When Fe10Al6B (space group P-31m) is calculated with r²SCAN, the unit cell volume (17 atoms) is 207.4 Å³.

When L21 Fe2VSn is calculated with r²SCAN+rVV10, the volume of the unit cell (16 atoms) is 217.6 Å³ and the volume per atom is 13.60 Å³.

When La4CoBi2 (space group Cmmm) is calculated with r²SCAN, the volume of the unit cell is 432.8 Å³, the number of formula units Z is 2 and the volume per atom is 30.92 Å³.

When cubic potassium metaaluminate is calculated with r²SCAN, the unit-cell volume (Z = 8) is 508.2 Å³ and the volume per atom is 15.88 Å³.

When alpha-V2O5 (space group Pmmn) is calculated with PBEsol, the cell volume (14 atoms) is 177.1 Å³.

We ran r²SCAN on Pb4CdTe5 (space group P-6m2) and found that its conventional cell volume (Z = 2) is 824.7 Å³ and its volume per atom is 41.23 Å³.

We ran r²SCAN on LaCo4B4 (space group P42/n) and found that its conventional cell volume (Z = 2) is 189.4 Å³.

When KH2F4 (space group P-1) is calculated with r²SCAN+rVV10, the unit cell volume is 171.1 Å³ and the number of atoms in the cell is 14.

We ran r²SCAN+rVV10 on Cs2O (space group P-3m1) and found that its volume of the conventional unit cell is 97.29 Å³, its number of formula units Z is 1 and its volume per atom is 32.43 Å³.

We ran HSE06 on TaNb3As4P4 (space group P1) and found that its conventional cell volume is 202.4 Å³ and its number of formula units Z is 1.

When Fe2Ni12AlGa (space group I4/mmm) is calculated with PET-OMat-S (machine-learned potential), the volume of the unit cell is 356.9 Å³ and the number of formula units Z is 2.

When In3AlNAs3 (space group P3m1) is calculated with PBEsol, the cell volume V is 186.9 Å³ and the number of atoms in the cell is 8.

We ran PBEsol on Hf2SiGeO8 (space group Immm) and found that its volume of the unit cell is 255.2 Å³ and its number of atoms in the cell is 24.

We ran PBEsol+U on TiSi2O6 (space group C2) and found that its volume of the unit cell is 244.5 Å³, its number of atoms in the cell is 18 and its volume per atom is 13.58 Å³.

We ran PBEsol on CoPt2Ni4 (space group C2/m) and found that its cell volume V (14 atoms) is 167.0 Å³.

When ScAl(BO3)2 (space group R-3) is calculated with r²SCAN, the unit cell volume (hexagonal axes, 30 atoms) is 267.6 Å³ and the volume per atom is 8.920 Å³.

When Zr4CuGe (space group I422) is calculated with r²SCAN, the cell volume is 235.8 Å³, the number of atoms in the cell is 12 and the volume per atom is 19.65 Å³.

We ran PET-OMAD-S (machine-learned potential) on Zn5SSe2Te2 (space group R3m) and found that its unit cell volume (hexagonal axes, 30 atoms) is 717.3 Å³.

When TiSi3C4 (space group R3m) is calculated with vdW-DF-cx, the unit cell volume (hexagonal axes, Z = 3) is 268.5 Å³.

We ran PBEsol on Ga6N2P3As (space group P3m1) and found that its volume of the conventional unit cell is 209.6 Å³, its number of formula units Z is 1 and its volume per atom is 17.47 Å³.

We ran SevenNet-l3i5 (machine-learned potential) on ZrFe2Si2 (space group I4/mmm) and found that its volume of the unit cell (10 atoms) is 138.2 Å³.

When MgZn2S3 (space group Pmn21) is calculated with r²SCAN, the unit cell volume is 246.7 Å³ and the number of formula units Z is 2.

We ran PBEsol on Ba2ZrPbO6 (space group P4/mmm) and found that its unit-cell volume is 151.9 Å³ and its number of formula units Z is 1.

We ran r²SCAN on La6RuRh (space group R-3) and found that its volume of the conventional unit cell (hexagonal axes) is 840.7 Å³ and its number of atoms in the cell is 24.